DFT results

[AM05] rhombohedral perovskite CuLaO₃: near-Fermi-level density of states (DOS, window half-width ≈ 0.4 eV) = 0.271 states/eV per atom
[HISS] tetragonal Al₄PdY₅ [P4/mmm, #123], neutral yttrium-on-aluminum antisite (8-fold site), 40-atom cell: near-Fermi-level density of states (DOS, window half-width ≈ 0.4 eV) = 0.470 states/eV per atom